Calculated properties

Sr4CoAu (space group P4/mmm) was studied in PBEsol+DMFT, where its Sommerfeld constant equals 9.708 mJ/(mol K²).